First-principles data

Ti3P-type Nb₃Si [P4₂/n], at 600 K; DFT (r2SCAN); frequency ω at which the normalized cumulative κ_L of 100 nm grains reaches 50% 83 cm^-1; frequency ω at which the normalized cumulative κ_L of 100 nm grains reaches 90% 146 cm^-1
rhombohedral NiIrF₆ [R3̄], at 600 K; r2SCAN+U; frequency ω at which the normalized cumulative κ_L of 100 nm grains reaches 50% 68 cm^-1; frequency ω at which the normalized cumulative κ_L of 100 nm grains reaches 90% 197 cm^-1
Ga2Al2As2O9 [Pbam], at 600 K; DFT (r2SCAN); frequency ω at which the normalized cumulative κ_L of 100 nm grains reaches 50% 73 cm^-1; frequency ω at which the normalized cumulative κ_L of 100 nm grains reaches 90% 500 cm^-1
Pt2SeS3 [C2/m], at 300 K; r2SCAN+rVV10; frequency ω at which the normalized cumulative κ_L of 100 nm grains reaches 50% 84 cm^-1; frequency ω at which the normalized cumulative κ_L of 100 nm grains reaches 90% 140 cm^-1
CuAu-ordered CuAlSe₂, at 300 K; r2SCAN+rVV10; frequency ω at which the normalized cumulative κ_L of 100 nm grains reaches 50% 46 cm^-1; frequency ω at which the normalized cumulative κ_L of 100 nm grains reaches 90% 124 cm^-1
trigonal BaSr₂Sb₂ [P3̄m1], at 600 K; r2SCAN+rVV10; frequency ω at which the normalized cumulative κ_L of 100 nm grains reaches 50% 40 cm^-1; frequency ω at which the normalized cumulative κ_L of 100 nm grains reaches 90% 80 cm^-1
tetragonal MgIn₂S₄ [I4̄2m], at 600 K; r2SCAN+rVV10; frequency ω at which the normalized cumulative κ_L of 100 nm grains reaches 50% 51 cm^-1; frequency ω at which the normalized cumulative κ_L of 100 nm grains reaches 90% 84 cm^-1
FeCO3 [C2/c], at 600 K; r2SCAN+U; frequency ω at which the normalized cumulative κ_L of 100 nm grains reaches 50% 117 cm^-1; frequency ω at which the normalized cumulative κ_L of 100 nm grains reaches 90% 263 cm^-1
monoclinic AgGa(SeO₄)₂ [C2/m], at 300 K; DFT (r2SCAN); frequency ω at which the normalized cumulative κ_L of 100 nm grains reaches 90% 332 cm^-1
hexagonal Ga2S3 [P61], at 600 K; DFT (r2SCAN); frequency ω at which the normalized cumulative κ_L of 100 nm grains reaches 50% 46 cm^-1; frequency ω at which the normalized cumulative κ_L of 100 nm grains reaches 90% 84 cm^-1